Simulation summary

When Ta4InSiC2 (P-6m2) is calculated with r²SCAN, the unit cell volume (8 atoms) is 117.0 Å³.
We ran r²SCAN on rhombohedral La2Pd15In2 (R-3m) and found that its unit cell volume (hexagonal axes, Z = 3) is 1008 Å³.